Simulation summary

crystal, symmetry, case, expt., functional, mean lattice thermal conductivity at 300 K by the Boltzmann equation in r2SCAN [W/(m K)]
delafossite CuAlO2, "R-3m, No. 166", "temperature: 300, grain: 20", "thermal conductivity = 3.5 W/(m K) (delafossite, 298 K, bulk material)", Boltzmann equation in r2SCAN, 62.88